DFT (r2SCAN) gives Zr8C5N3 in R-3m a ρ_a(300 K) of 14 μΩ-cm and a ρ (I ∥ c) at 300 K of 14 μΩ-cm.